In the lab, InTaO4 (P2/c) shows a bulk modulus of 179 GPa (wolframite). At the PET-MAD, Reuss's bound at 300 K, on a structure that the potential relaxed and DFT didn't level, monoclinic indium tantalate shows a bulk elastic modulus of 180 GPa. At the r2SCAN meta-GGA level, SrAu4In2Al in R-3m shows a volume-specific absorption cross-section σ_abs/V of a small sphere in H₂O (400–700 nm) of 12 μm²/μm³ and a volume-specific absorption cross-section σ_abs/V of a small sphere in H₂O (700–1350 nm) of 3.4 μm²/μm³.